Rb2Ag2GeS4 (C2/c), silver-site calcium (site 1 of 2), 1-in-8 replacement; optPBE-vdW (remark: doubtful: it includes the strain energy of another functional's geometry); substitution energy: -2.09 eV
BaZn2(SeO3)2Cl2 (R-3m); r²SCAN; quadrupole coupling size (Cl): 23.8 MHz; highest NQR line (Cl): 11.9 MHz; field gradient Vzz (O): 13.1 ×10²¹ V/m²; field gradient's asymmetry (O): 0.25; quadrupole coupling size (O): 8.13 MHz; highest NQR line (O): 2.41 MHz
LaAuOSe (Cmme), at a temperature of 300 K; r²SCAN; lattice thermal conductivity within one 100 nm grain (a): 2.7 W/(m K); lattice thermal conductivity within one 100 nm grain (b): 3.4 W/(m K); lattice thermal conductivity within one 100 nm grain (c): 0.69 W/(m K)
Zr2Fe21B6 (Fm-3m); r²SCAN; electrons per atom (filled shells, Zr 4d): 3.2; band centre from the Fermi level (filled shells, Zr 4d): -2.63 eV; electrons per atom (filled shells, Fe 3d): 6.7; band centre from the Fermi level (filled shells, Fe 3d): -2.82 eV; electrons per atom (filled shells, B 2p): 3.0; band centre from the Fermi level (filled shells, B 2p): -4.29 eV
vacancy-ordered double perovskite Cs2TeI6, tellurium-site niobium; HSE; transition level above valence band (+1/0): 0.62 eV; transition level below conduction band (+1/0): 1.15 eV; transition level above valence band (0/-1): 1.71 eV; transition level below conduction band (0/-1): 0.06 eV
KSr2InBr6 (R3); GGA-PBEsol; lowest optical phonon at the zone centre (negative if imaginary): 37.99 cm⁻¹; mean electronic relative permittivity: 3.239; long-wavelength refractive index (mean over directions): 1.800; birefringence (extraordinary less ordinary index): -0.029
Y6SbP2Se3 (C2/m); r²SCAN; band centre from the Fermi level (filled shells, P 3p): -3.44 eV; electrons per atom (filled shells, Se 4p): 4.7; band centre from the Fermi level (filled shells, Se 4p): -4.71 eV
SnCl2F2 (P-1); r²SCAN+rVV10; nearest neighbours (Sn–F): 2.06 Å; nearest neighbours (Sn–Cl): 2.29 Å
CoBO3 (R-3c); r²SCAN+U; mean Bader charge (Co): 1.61 e; mean Bader charge (B): 2.43 e; mean Bader charge (O): -1.34 e
(010) CuAlTeSe surface (Cc), atoms: as cut, against: CdTe; HSE06, as a correction to r²SCAN+rVV10; surface ionisation energy by HSE06: 5.24 eV; surface electron affinity by HSE06: 3.03 eV
Li4FeTaO6 (C2); r²SCAN+U; field gradient Vzz (Fe): 0.89 ×10²¹ V/m²; field gradient's asymmetry (Fe): 0.20; field gradient Vzz (Ta): 4.63 ×10²¹ V/m²; field gradient's asymmetry (Ta): 0.80; quadrupole coupling size (Ta): 355 MHz; highest NQR line (Ta): 70.8 MHz
RbNaZn2Sb2 (P-3m1); GGA-PBEsol; formation energy: -0.32 eV per atom